Simulation summary

Within r2SCAN, LiMg2Zn (space group Fm-3m) is found to have a bulk modulus B0 of 44 GPa.

Cr4MnSe8Zn (space group F-43m) was studied in r2SCAN, where its bulk modulus B0 equals 76 GPa.